Simulation summary

According to r2SCAN+rVV10, C7H12O6 (P21) has a unit cell volume (50 atoms) of 404.5 Å³. According to r²SCAN, Mo4Ni3 (P6/mmm, No. 191) has a unit cell volume (Z = 1) of 93.17 Å³. At the r²SCAN level, Cu2Sc3 (P-3m1, No. 164) shows a unit cell volume of 97.52 Å³, a number of atoms in the cell of 5 and a volume per atom of 19.50 Å³. At the r2SCAN+rVV10 level, Ag6CaSn2 (R-3m, No. 166) shows a unit cell volume (hexagonal axes) of 589.1 Å³ and a number of atoms in the cell of 27.